Calculated properties

We ran G0W0@r²SCAN on PbPdF₄ (#140) (start: r²SCAN) and found that its lowest direct r2SCAN+G0W0 bandgap is 4.15 eV and its difference between the direct and fundamental band gaps (G0W0 from r2SCAN) is 0.22 eV.